| crystal | space group | theory | result |
|---|---|---|---|
| Hf₂Ti₃NbN₆ (hafnium titanium niobium nitride) | P3̄m1, No. 164 | BEEF-vdW | unit cell volume 127.0 Å³; number of atoms in the cell 12 |
| MgCdZnO₃ (magnesium cadmium zinc oxide) | P3m1, No. 156 | revPBE+D3 | unit cell volume (6 atoms) 82.34 Å³; volume per atom 13.72 Å³ |
| Ga₃Al₂P₅ (gallium aluminum phosphide) | Cm, No. 8 | GFN1-xTB (tight binding) | unit cell volume 440.3 Å³; number of formula units Z 2; volume per atom 22.01 Å³ |
| LaTe₃ (lanthanum telluride) | Cmcm, No. 63 | optB86b-vdW | unit cell volume 512.8 Å³; number of formula units Z 4; volume per atom 32.05 Å³ |
| ScTi₂B₆ (scandium titanium boride) | P6/mmm, No. 191 | PET-OMat-S (machine-learned potential) | unit cell volume 81.16 Å³; number of formula units Z 1; volume per atom 9.018 Å³ |
| RuSe2 | Pnnm | PBEsol | unit cell volume 107.8 Å³; number of formula units Z 2 |
| TaAs (tantalum arsenide) | I4₁md, No. 109 | HSE12s | unit cell volume (Z = 4) 137.0 Å³; volume per atom 17.13 Å³ |
| In3VO4 | Imm2 | r2SCAN | unit cell volume (Z = 2) 295.9 Å³ |